Calculated properties

hexagonal HfN (P63/mmc) by rev-vdW-DF2 => unit cell volume 47.61 Å³, number of atoms in the cell 4